DFT results

r²SCAN predicts that Zr19N20 [R-3m] has an E_form of -1.87 eV atom⁻¹. r²SCAN gives Fe2NbSi [Fm-3m, cubic] an E_form of -0.26 eV atom⁻¹. r²SCAN predicts that ordered In0.5Ga2.5Sn2 [P4/mmm, tetragonal] has an E_form of 0.20 eV atom⁻¹. r²SCAN predicts that Er-211 [Pnma, orthorhombic] has an E_form of -3.05 eV atom⁻¹. r²SCAN predicts that Hf3V3N [Fd-3m] has an E_form of -0.60 eV atom⁻¹. r²SCAN predicts that Cs4Pa3Ge4O17 [C2/m, monoclinic] has an E_form of -2.65 eV atom⁻¹. PET-OMat-S (machine-learned potential) predicts that Ta6VFe [I4/mmm, tetragonal] has an E_form of -0.03 eV atom⁻¹. optB86b-vdW gives BePb4SSe4 [R3m] (remark: doubtful: it includes the strain energy of another functional's geometry) an E_form of -0.38 eV atom⁻¹. r2SCAN+U gives MnPt3O6 [Cmmm, orthorhombic] an E_form of -1.04 eV atom⁻¹. r²SCAN gives PbHg2F6 [Cmce, orthorhombic] an E_form of -1.90 eV atom⁻¹. MACE-MPA-0+D3(BJ) (machine-learned potential) gives C10H18Br2N4S2Sn [P-1, triclinic] an E_form of -0.25 eV atom⁻¹. SevenNet-0 (machine-learned potential) predicts that V4MoW3 [Fmmm] has an E_form of -0.14 eV atom⁻¹. r²SCAN gives Li2PbPuSe4 [P2/m, monoclinic] an E_form of -1.29 eV atom⁻¹. HSE06 gives CaPtO3 [Cmcm, orthorhombic] (remark: doubtful: it includes the strain energy of another functional's geometry) an E_form of -1.65 eV atom⁻¹. r²SCAN predicts that Ca4Ti3O10 [I4/mmm, tetragonal] has an E_form of -3.37 eV atom⁻¹. In the lab, Ca4Ti3O10 (orthorhombic, Pbca) shows a formation enthalpy of -5671.8 kJ/mol, or -3.4579 eV/atom (298 K). r2SCAN+U predicts that a random solid solution of (NixMg1−x)2V2O7 (x = 0.125) [P21/c, monoclinic] has an E_form of -2.60 eV atom⁻¹. r2SCAN+rVV10 predicts that RbLaMgCl6 [P-31c, trigonal] has an E_form of -2.48 eV atom⁻¹. LDA predicts that C9H7N3OS [P-1, triclinic] (remark: doubtful: it includes the strain energy of another functional's geometry) has an E_form of -0.18 eV atom⁻¹. PBEsol gives CaCrMnP2 [I-4m2] an E_form of -0.78 eV atom⁻¹. PBEsol gives Sc3SiSe2 [C2/c, monoclinic] an E_form of -1.43 eV atom⁻¹. rVV10 predicts that TeAsBr [P63mc, hexagonal] has an E_form of -0.39 eV atom⁻¹. r2SCAN+rVV10 gives CaEuI4 [P2/m] an E_form of -1.84 eV atom⁻¹. r²SCAN gives Mn2Fe5Al [P4/mmm] an E_form of -0.03 eV atom⁻¹. r2SCAN+rVV10 predicts that La4Si2I [R-3m, rhombohedral] has an E_form of -0.84 eV atom⁻¹.